First-principles data

orthorhombic KGaSiSe4 (#23) was studied in r2SCAN+rVV10, where its magnetic moment equals 0.00 μB per formula unit. Within r2SCAN+rVV10, La4P3S (Cmmm) is found to have a magnetic moment of 0.00 μB per formula unit.